Calculated properties

| Compound | Symmetry | Functional | Result |
|---|---|---|---|
| Ca5Pb3 | P63mc | r²SCAN | unit-cell volume (48 atoms) 1599 Å³ |
| Sc5SbTe4 | I4/m, #87 | r2SCAN+rVV10 | unit-cell volume 503.6 Å³; number of formula units Z 2 |